Computed values

compound	space group	case	functional	remark	result
monoclinic Rb3Tl2I5	C2/m	H_i	r²SCAN+rVV10 with HSE06 band edges	-	number of unpaired electrons in the +1 charge state 0.00; number of unpaired electrons in the 0 charge state 1; number of unpaired electrons in the -1 charge state 0.00
K2NiF4-type Ca2GeO4	I4/mmm	Li on Ca's site	r²SCAN with HSE06 band edges	-	number of unpaired electrons in the +1 charge state 0.00; number of unpaired electrons in the 0 charge state 1; number of unpaired electrons in the -1 charge state 0.00
InSiTe3	C2/m	Te vacancy, site 4i at 0.25 0 0.26	r²SCAN+rVV10 with HSE06 band edges	-	number of unpaired electrons in the +2 charge state 0.00; number of unpaired electrons in the +1 charge state 1; number of unpaired electrons in the 0 charge state 0.00
monoclinic Na8Ga2O7	P21/c	F_O, site 4e at 0.04 0.65 0.61	r²SCAN with HSE06 band edges	further charges may be stable	number of unpaired electrons in the +1 charge state 0.00; number of unpaired electrons in the 0 charge state 1